Computed values

Compound, Symmetry, System, Functional, Remark, Result
RuAsP, Pmn2₁, "P-site Si, Δμ at the growth limit of lowest defect ΔHf", r2SCAN with HSE06 band edges, -, defect formation energy at the valence band maximum (q = 0) 1.37 eV; defect formation energy at the valence band maximum (q = -1) 1.38 eV
Sr2TaN3, C2/c, "La on Sr's site, site 8f at 0.23 0.12 0.42, in the growth that favours it most", r2SCAN with HSE06 band edges, -, defect formation energy at the valence band maximum (q = +1) -2.35 eV
defect chalcopyrite HgAl₂Se₄, -, "Al self-interstitial, Δμ at the growth limit of lowest defect ΔHf", r2SCAN with HSE06 band edges, further charges may be stable, defect formation energy at the valence band maximum (q = +3) -2.92 eV; defect formation energy at the valence band maximum (q = +1) 1.31 eV
Cd₃Te₂Se, Cc, "Se-site N, Δμ at the growth limit of lowest defect ΔHf", r2SCAN+rVV10 with HSE06 band edges, -, defect formation energy at the valence band maximum (q = 0) 3.43 eV; defect formation energy at the valence band maximum (q = -1) 3.48 eV
Ag₂AlBS₄, I-4, "vacancy on the S sublattice, Δμ at the growth limit of lowest defect ΔHf", r2SCAN with HSE06 band edges, further charges may be stable, defect formation energy at the valence band maximum (q = +2) 0.42 eV; defect formation energy at the valence band maximum (q = +1) 1.58 eV; defect formation energy at the valence band maximum (q = 0) 2.15 eV; defect formation energy at the valence band maximum (q = -1) 4.63 eV
Rh2O3(II)-type Ga₂O₃, -, "O-site N, 8d site (0.15, 0.39, 0.4), growth conditions most favorable to the defect", r2SCAN with HSE06 band edges, further charges may be stable, defect formation energy at the valence band maximum (q = +3) -1.13 eV; defect formation energy at the valence band maximum (q = +2) 0.10 eV; defect formation energy at the valence band maximum (q = +1) 1.47 eV; defect formation energy at the valence band maximum (q = 0) 3.10 eV; defect formation energy at the valence band maximum (q = -1) 5.42 eV
ScTiSbO₆, P-31c, "vacancy on the Ti sublattice, Δμ at the growth limit of lowest defect ΔHf", r2SCAN with HSE06 band edges, -, defect formation energy at the valence band maximum (q = +4) 3.28 eV; defect formation energy at the valence band maximum (q = +3) 4.08 eV; defect formation energy at the valence band maximum (q = +1) 5.59 eV; defect formation energy at the valence band maximum (q = 0) 7.14 eV; defect formation energy at the valence band maximum (q = -1) 8.58 eV; defect formation energy at the valence band maximum (q = -2) 10.12 eV
BaZn₂Si₂O₇, Cmcm, "Si-site Al, Δμ at the growth limit of lowest defect ΔHf", r2SCAN with HSE06 band edges, further charges may be stable, defect formation energy at the valence band maximum (q = +1) 2.31 eV; defect formation energy at the valence band maximum (q = 0) 2.04 eV; defect formation energy at the valence band maximum (q = -1) 3.78 eV
SrCuSb, P6₃/mmc, "vacancy on the Sr sublattice, Δμ at the growth limit of lowest defect ΔHf", r2SCAN+rVV10 with HSE06 band edges, -, defect formation energy at the valence band maximum (q = 0) 0.90 eV; defect formation energy at the valence band maximum (q = -1) 0.91 eV; defect formation energy at the valence band maximum (q = -2) 0.94 eV
24R-SiC, -, "C-site B, 3a site (0, 0, 0.24), most favorable growth conditions for the defect", r2SCAN with HSE06 band edges, -, defect formation energy at the valence band maximum (q = +1) 1.56 eV; defect formation energy at the valence band maximum (q = 0) 1.90 eV; defect formation energy at the valence band maximum (q = -1) 2.90 eV
SrCaNF, R3m, "vacancy on the Ca sublattice, Δμ at the growth limit of lowest defect ΔHf", r2SCAN with HSE06 band edges, -, defect formation energy at the valence band maximum (q = -1) 4.66 eV; defect formation energy at the valence band maximum (q = -2) 5.95 eV
titanite (CaTiSiO₅), C2/c, "O-site F, Wyckoff position 4e (0, 0.07, 0.25), at the chemical potential limit most favorable to the defect", r2SCAN with HSE06 band edges, "further charges may be stable; Its formation energy is below zero at every Fermi level, so either the crystal takes up this defect in bulk, or a competing phase that would limit it isn't listed", defect formation energy at the valence band maximum (q = +1) -4.10 eV; defect formation energy at the valence band maximum (q = 0) -0.22 eV
BaTi₄O₉, Pmmn, "O-site F, Wyckoff position 4e (0.25, 0.6, 0.94), at the chemical potential limit most favorable to the defect", r2SCAN with HSE06 band edges, further charges may be stable, defect formation energy at the valence band maximum (q = +1) -3.34 eV; defect formation energy at the valence band maximum (q = 0) 0.44 eV
Cu2B2SeS3, C2, "interstitial H, in the growth that favours it most", r2SCAN with HSE06 band edges, -, defect formation energy at the valence band maximum (q = +1) 1.33 eV; defect formation energy at the valence band maximum (q = -1) 3.15 eV
vysotskite (PdS), -, "S-site N, Δμ at the growth limit of lowest defect ΔHf", r2SCAN with HSE06 band edges, -, defect formation energy at the valence band maximum (q = +1) 3.69 eV; defect formation energy at the valence band maximum (q = 0) 3.62 eV; defect formation energy at the valence band maximum (q = -1) 4.41 eV
Cd₅SeS₄, R3m, "Cd-site Tb, 3a site (0, 0, 0.8), most favorable growth conditions for the defect", r2SCAN+rVV10 with HSE06 band edges, further charges may be stable, defect formation energy at the valence band maximum (q = +1) -0.35 eV; defect formation energy at the valence band maximum (q = 0) 1.34 eV
BaZnTe2O7, Ama2, "Te vacancy, site 4b at 0.25 0.43 0.25, in the growth that favours it most", r2SCAN with HSE06 band edges, further charges may be stable, defect formation energy at the valence band maximum (q = +2) 2.60 eV; defect formation energy at the valence band maximum (q = +1) 2.84 eV; defect formation energy at the valence band maximum (q = 0) 4.47 eV
CuGePS, R3m, "Ge-site Sb, Δμ at the growth limit of lowest defect ΔHf", r2SCAN with HSE06 band edges, -, defect formation energy at the valence band maximum (q = +1) 1.02 eV; defect formation energy at the valence band maximum (q = 0) 1.43 eV; defect formation energy at the valence band maximum (q = -1) 2.11 eV
CaCuN, P42/mmc, "N vacancy, in the growth that favours it most", r2SCAN with HSE06 band edges, -, defect formation energy at the valence band maximum (q = +1) 0.62 eV; defect formation energy at the valence band maximum (q = 0) 1.83 eV
TiSiO₄, F-43m, "antisite Si on the Ti sublattice, Δμ at the growth limit of lowest defect ΔHf", r2SCAN with HSE06 band edges, -, defect formation energy at the valence band maximum (q = 0) -0.01 eV
Sc₂GeTe₄, C2/m, "Te-site N, Wyckoff position 4i (0.12, 0, 0.46), at the chemical potential limit that most favours the defect", r2SCAN+rVV10 with HSE06 band edges, -, defect formation energy at the valence band maximum (q = 0) 1.33 eV; defect formation energy at the valence band maximum (q = -1) 1.34 eV
B1 SrO, -, "Sr-site Na, Δμ at the growth limit of lowest defect ΔHf", r2SCAN with HSE06 band edges, further charges may be stable, defect formation energy at the valence band maximum (q = +1) 1.59 eV; defect formation energy at the valence band maximum (q = 0) 0.98 eV; defect formation energy at the valence band maximum (q = -1) 1.81 eV
MgGeAs₂, I-42d, "Ge self-interstitial, Δμ at the growth limit of lowest defect ΔHf", r2SCAN with HSE06 band edges, further charges may be stable, defect formation energy at the valence band maximum (q = +2) 1.57 eV; defect formation energy at the valence band maximum (q = +1) 2.32 eV; defect formation energy at the valence band maximum (q = 0) 3.30 eV
Föppl-structure Li₂O₂, -, "O-site S, in equilibrium with the competing phases the host would decompose into", r2SCAN with HSE06 band edges, further charges may be stable, defect formation energy at the valence band maximum (q = +2) 7.55 eV; defect formation energy at the valence band maximum (q = +1) 7.75 eV; defect formation energy at the valence band maximum (q = 0) 9.02 eV
Ag2MgSnS4, P-42m, "Sn on Mg's site, in the growth that favours it most", r2SCAN with HSE06 band edges, further charges may be stable, defect formation energy at the valence band maximum (q = +2) -0.56 eV; defect formation energy at the valence band maximum (q = +1) 0.22 eV; defect formation energy at the valence band maximum (q = 0) 1.08 eV
monoclinic ZrO₂, P2₁/c, "interstitial Ta, Δμ at the growth limit of lowest defect ΔHf", r2SCAN with HSE06 band edges, further charges may be stable, defect formation energy at the valence band maximum (q = +5) -11.25 eV; defect formation energy at the valence band maximum (q = +4) -9.00 eV; defect formation energy at the valence band maximum (q = +3) -5.98 eV; defect formation energy at the valence band maximum (q = +2) -2.70 eV
WMoSe₄, P-6m2, "Se-site N, 2h site at (1/3, 2/3, 0.13), under growth conditions most favorable to the defect", r2SCAN+rVV10 with HSE06 band edges, -, defect formation energy at the valence band maximum (q = 0) 1.43 eV; defect formation energy at the valence band maximum (q = -1) 1.86 eV
Cu2ZrTe3, C2/m, "Tb on Cu's site, site 4i at 0.05 0 0.15, in the growth that favours it most", r2SCAN+rVV10 with HSE06 band edges, further charges may be stable, defect formation energy at the valence band maximum (q = +2) 2.27 eV; defect formation energy at the valence band maximum (q = +1) 2.33 eV; defect formation energy at the valence band maximum (q = 0) 2.57 eV
haidingerite (CaHAsO₄·H₂O), -, "O-site F, 8d site (0.11, 0.01, 0.66), growth conditions most favorable to the defect", r2SCAN+rVV10 with HSE06 band edges, -, defect formation energy at the valence band maximum (q = +1) -2.13 eV; defect formation energy at the valence band maximum (q = 0) 2.34 eV; defect formation energy at the valence band maximum (q = -1) 5.35 eV
MgSeO4, Pnma, "Li on Mg's site, in equilibrium with the phases into which the crystal would decompose", r2SCAN with HSE06 band edges, -, defect formation energy at the valence band maximum (q = +1) 1.55 eV; defect formation energy at the valence band maximum (q = 0) 1.60 eV; defect formation energy at the valence band maximum (q = -1) 3.36 eV
ZnIn₂Se₂S₂, P1, "Zn-site Al, Δμ at the growth limit of lowest defect ΔHf", r2SCAN+rVV10 with HSE06 band edges, -, defect formation energy at the valence band maximum (q = +1) -1.12 eV; defect formation energy at the valence band maximum (q = 0) 1.04 eV; defect formation energy at the valence band maximum (q = -1) 3.78 eV
HgGa4P4Se, R3m, "Mg on Ga's site, site 3a at 0 0 0.59, in the growth that favours it most", r2SCAN with HSE06 band edges, -, defect formation energy at the valence band maximum (q = 0) 1.57 eV; defect formation energy at the valence band maximum (q = -1) 1.63 eV